Calculated properties

| Crystal | Space group | System | Functional | Remark | Result | lab value |
|---|---|---|---|---|---|---|
| PdSrAs₂ | Cmcm, no. 63 | - | r2SCAN+rVV10 | - | density 5.99 g/cm³; energy above competing phases -3 meV/atom; cohesive energy 4.02 eV/atom; states at Fermi level 0.05 per eV per atom | - |
| NaHSe | P21/m | - | r²SCAN | - | change of the mean refractive index with pressure 25.79 10⁻³ per GPa; largest stress-optic coefficient 84.36 per TPa; largest acousto-optic figure of merit for longitudinal sound 28.7 10⁻¹⁵ s³/kg | - |
| ZrTi2S6 | P-31m | - | HSE | - | calculated least direct gap 1.59 eV | - |
| SnBF₅ | P-1, no. 2 | - | HSE | - | calculated least direct gap 6.10 eV | - |
| Ta₆ZrB₄C₅ | R-3m, no. 166 | - | a learned potential, quasi-harmonic to first order, on a structure that the potential relaxed and DFT didn't | - | mean linear thermal expansion at 300 K by a learned potential 5.3 10⁻⁶/K; mean linear thermal expansion from 300 to 1000 K by a learned potential 6.5 10⁻⁶/K; mean Grüneisen parameter at 300 K by a learned potential 1.79; thermal pressure coefficient at 300 K by a learned potential 4.94 MPa/K; thermal expansion along a at 300 K by a learned potential 5.2 10⁻⁶/K; thermal expansion along b at 300 K by a learned potential 5.2 10⁻⁶/K | - |
| OsTiP | P-62m, no. 189 | - | GGA-PBEsol | - | formation energy -0.9 eV per atom | - |
| B2 AlRu | Pm-3m, no. 221 | -3% biaxial strain in the (001) plane, other dimensions held | PET-OMAD-S (machine-learned potential) | - | energy relative to the unstrained cell 36.43 meV/atom; mean in-plane stress, positive in tension -15.98 GPa | - |
| AlV2O4 | I41md | - | r2SCAN+U | - | largest altermagnetic splitting 0.33 eV; mean altermagnetic splitting 0.054 eV | - |
| ZnBeS₂ | P-4m2, no. 115 | -3.6% uniaxial strain along [100] | GGA-PBEsol | - | lowest optical phonon at the zone centre (negative if imaginary) 138.5 cm⁻¹; mean lattice thermal conductivity at 300 K 31.57 W/(m K); lattice thermal conductivity across the c axis at 300 K 34.71 W/(m K); lattice thermal conductivity along the c axis at 300 K 25.31 W/(m K); mean lattice thermal conductivity at 300 K with a single isotope of each element 35.20 W/(m K) | - |
| LuScS2 | R-3m | - | r²SCAN | - | phonon-limited resistivity at 300 K along the best direction in r2SCAN 35.08 μΩ cm; ratio of the highest to the lowest resistivity by direction in r2SCAN 1.05; phonon-limited resistivity at 77 K by Ziman's formula in r2SCAN 6.88 μΩ cm; rise of the phonon-limited resistivity with temperature at 300 K in r2SCAN 0.35 % per K; Drude lifetime of the electrons at 300 K in r2SCAN 3.2 fs; plasma energy in r2SCAN 6.54 eV | - |
| HfSn3Se6S2 | - | sheet | HSE06@PBE | - | electron affinity 5.6 eV | - |
| AuYO₂ | P6₃/mmc, no. 194 | - | GGA-PBEsol | - | volume 16 Å³ per atom | - |
| Mo₄TaSc | F-43m, no. 216 | Hf replacing Sc (Hf_Sc), 1 in 4 | SCAN | doubtful: it includes the strain energy of another functional's geometry | substitution energy -0.3 eV | - |
| Th₃Gd₄O₁₂ | P-1, no. 2 | - | r²SCAN | - | volume 16 Å³ per atom | - |
| GaIrNb | F-43m, no. 216 | - | GGA-PBE | - | density 10.67 g/cm³; energy above competing phases 73 meV/atom; cohesive energy 6.06 eV/atom; states at Fermi level 1.53 per eV per atom | - |
| Mn5Si3-type Y₅Si₃ | - | - | GGA-PBE | - | magnetic moment 0.0 μB per atom | - |
| MnCrTi | P4₁22, no. 91 | - | GGA-PBE | - | formation energy -0.2 eV per atom | - |
| hexagonal Na₃Sb | P6₃/mmc, no. 194 | +2.4% biaxial strain in the (11-20) plane, other dimensions held | GGA-PBEsol | - | lowest optical phonon at the zone centre (negative if imaginary) 43.21 cm⁻¹ | - |
| InGaN2 | P3m1 | -1% biaxial strain in the (0001) plane | GGA-PBEsol | - | bulk modulus 164 GPa | - |
| TlRbSe | C2/m, no. 12 | - | r2SCAN+rVV10 | - | volume 34 Å³ per atom | - |
| Ir₂SrGe₂ | I4/mmm, no. 139 | - | GGA-PBEsol | - | density 11.03 g/cm³; states at Fermi level 0.27 per eV per atom | - |
| Tl₃Th | Pm-3m, no. 221 | - | r²SCAN | - | calculated band gap 0.0 eV | band gap 0 eV (a metal, no gap) |
| YGaHf2Se6 | P-31m | - | r2SCAN+rVV10 | - | density 6.23 g/cm³; energy above competing phases 96 meV/atom; cohesive energy 5.14 eV/atom | - |
| VC | - | (001)-oriented film, about 8 Å thick, with Zr for the outermost V | GGA-PBEsol | - | work function 4.4 eV | - |
| SiOBr₂ | P-4, no. 81 | - | r²SCAN | - | formation energy -1.7 eV per atom | - |
| LuNH₃I₃ | Pm, no. 6 | - | r2SCAN+D3 | - | formation energy -1.0 eV per atom | - |
| IrRh | R-3m, no. 166 | - | time-dependent r2SCAN | - | main peak of electron energy loss by TDDFT 34.0 eV | - |
| Y₄SeS₃ | Pm-3m, no. 221 | - | PET-OMAD-S (machine-learned potential) | - | bulk modulus 93 GPa | - |
| SnNi₂Ca₆ | Immm, no. 71 | - | r²SCAN | - | density 3.14 g/cm³; cohesive energy 3.03 eV/atom; states at Fermi level 0.46 per eV per atom | - |
| NiZrSi | Pnma, no. 62 | - | r²SCAN | - | bulk modulus 173 GPa | - |
| Cr3F7 | P-1 | - | r2SCAN+U | - | density 3.06 g/cm³; energy above competing phases 60 meV/atom | - |
| Y₂C | R-3m, no. 166 | -2% biaxial strain in the (0001) plane | GGA-PBEsol | - | phonon-limited resistivity at 300 K 41 μΩ cm | unstrained Y2C (R-3m): resistivity 446 μΩ cm (293 K) |